monoclinic Se₃Ta₂ (P2₁/m) (biaxial ε_∥ = -3%, (001) plane) was studied in r²SCAN, where its density of electronic states g(E) within roughly 0.2 eV on either side of the Fermi level equals 0.393 states/eV per atom, its E_strain equals 16.73 meV/atom and its avg. in-plane stress (+ = tension) equals -4.650 GPa. Within HSE, a film, in (101) orientation, of Ta₅W₄Zn (~13 Å thick ({510} of the parent cubic lattice), outermost Ta replaced by Nb) is found to have a density of electronic states g(E) within roughly 0.2 eV on either side of the Fermi level of 0.529 states/eV per atom.